Calculated properties

HSE06+SOC predicts that CdAs2 [I4122] has a carrier concentration n = p in the undoped material at 600 K of 3.5e+15 cm⁻³ and a carrier concentration n = p in the undoped material at 900 K of 1.5e+17 cm⁻³.
r2SCAN+rVV10+SOC gives ordered Sn1.5Si1.5Pb [Amm2] (at 2 GPa) an electronic density of states near the Fermi level (within about 0.2 eV) of 0.093 states/eV per atom.
r²SCAN gives La3Rh4Si4 [I-43m] a real relative permittivity (n² − k²) at 633 nm of 0.91 and an ε″(633 nm) of 19.
r2SCAN+rVV10 gives TiSnO3 [P2_1/m] an effective hole mass along a direction tilted 3° from the c axis of 0.56 mₑ, a hole eff. mass (3° from bc-plane normal) of 1.9 mₑ and a hole eff. mass (b direction) of 6.6 mₑ.